Computed values

Ni2AuAgSb4 (P2/m) by PBEsol+DMFT → linear specific heat coefficient γ 7.576 mJ/(mol K²)
RuSr2BaSb2O6 (No. 156), +1% biaxial strain in the (0001) plane by PBEsol+DMFT → linear specific heat coefficient γ 8.26 mJ/(mol K²)
RuCoNi2 (Imm2), +0.75% uniaxial strain along [001] by PBEsol+DMFT → linear specific heat coefficient γ 32.260 mJ/(mol K²)
epsilon-Fe, +2.4% shear strain between [11-20] and [1-100] by PBEsol+DMFT → linear specific heat coefficient γ 4.267 mJ/(mol K²); vs measured: unstrained Fe (α, Im-3m): Sommerfeld coefficient 4.98 mJ/(mol K²) (low-temperature specific heat)
ordered ScZr0.5Ti0.5Cu4 (No. 139), on the lattice of Sc2ZrTiAg8 by PBEsol+DMFT → linear specific heat coefficient γ 19.428 mJ/(mol K²)
ordered Hf0.75Ti0.25P (No. 156), at 7.5 GPa by PBEsol+DMFT → linear specific heat coefficient γ 1.246 mJ/(mol K²)
VSnS2Se2 (P-3m1), on the lattice of NbSnS2Se2 by PBEsol+DMFT → linear specific heat coefficient γ 24.600 mJ/(mol K²)
CrRuFe2 (P4/mmm), +1.6% uniaxial strain along [110] by PBEsol+DMFT → linear specific heat coefficient γ 20.756 mJ/(mol K²)
V-Co-Ag compound V4CoAg (No. 123) by PBEsol+DMFT → linear specific heat coefficient γ 23.310 mJ/(mol K²)
Ta-Fe-Ga compound Ta2Fe3Ga (No. 194), (10-10)-oriented surface, 4.2 Å film by PBEsol+DMFT → linear specific heat coefficient γ 91.14 mJ/(mol K²)
Ca2Ni2O5 (P4/mmm), +3.6% biaxial strain in the (110) plane by PBEsol+DMFT (remark: doubtful: differences from other cells or methods may come from unequal k-meshes, smearings or other settings) → linear specific heat coefficient γ 24.336 mJ/(mol K²)
Co-Ni-Ga-Hg compound CoNiGaHg (No. 47) by PBEsol+DMFT → linear specific heat coefficient γ 6.184 mJ/(mol K²)
WTiO4 (P21212) by PBEsol+DMFT → linear specific heat coefficient γ 4.938 mJ/(mol K²)
iron silicide FeSi2 (No. 225) by PBEsol+DMFT → linear specific heat coefficient γ 9.453 mJ/(mol K²)
titanium selenide Ti2Se (No. 194) by PBEsol+DMFT → linear specific heat coefficient γ 5.277 mJ/(mol K²)
Ti-Pt compound TiPt7 (No. 139), (1 0 0)-oriented surface, 3.9 Å film by PBEsol+DMFT → linear specific heat coefficient γ 26.424 mJ/(mol K²)
delta′-NbN (No. 194), at 10 GPa by PBEsol+DMFT → linear specific heat coefficient γ 0.994 mJ/(mol K²); vs measured: NbN (phase not stated) at ambient pressure: Sommerfeld coefficient 2.6 mJ/(mol K²) (low-temperature specific heat)
cobalt germanide Co2Ge, (100)-oriented slab, about 7 Å thick, with Pt for the outermost Co by PBEsol+DMFT → linear specific heat coefficient γ 27.234 mJ/(mol K²)
Sc-Ru-Ir-Al compound Sc3RuIr2Al3 (No. 189) by PBEsol+DMFT → linear specific heat coefficient γ 21.258 mJ/(mol K²)
HfZrV2S8 (C2/m) by PBEsol+DMFT → linear specific heat coefficient γ 46.03 mJ/(mol K²)
ZrCo2Si2 (I4/mmm) by PBEsol+DMFT → linear specific heat coefficient γ 7.530 mJ/(mol K²)
W-Co-Ni-Al compound W2CoNiAl4 (No. 99) by PBEsol+DMFT → linear specific heat coefficient γ 10.808 mJ/(mol K²)
iron boride Fe3B (No. 62), +1% biaxial strain in the (010) plane by PBEsol+DMFT → linear specific heat coefficient γ 48.96 mJ/(mol K²)
titanium niobium oxide TiNbO4 (No. 119) by PBEsol+DMFT → linear specific heat coefficient γ 71.28 mJ/(mol K²)